compound  space group  system  method  remark  surface energy σ [J m-2]
(100)-oriented HgIr2Se4 surface  Fd-3m  -  r2SCAN  may be polar  0.80
(102)-oriented Al4C2SeS surface  I-4  -  r2SCAN  -  1.55
Zr2Ge  P-62m  (10-10) surface, 19.2 Å film  HSE06  doubtful: it includes the strain energy of another functional's geometry  2.04
(111)-oriented Cu16Cd7PtSi8Te8S24 surface  Cm  -  r2SCAN  -  0.39
Cu7S3Cl4  P3m1  (0001) surface  r2SCAN  -  0.04
(100)-oriented CaY3Zr2N6 surface  C2/m  21.3 Å film  optB88-vdW  doubtful: it includes the strain energy of another functional's geometry  1.49
PdAu2  R-3m  (10-11) surface, 6.1 Å film  HSE06  doubtful: it includes the strain energy of another functional's geometry  1.26
(100)-oriented orthorhombic Sc2W3O12 surface  -  -  r2SCAN  -  0.40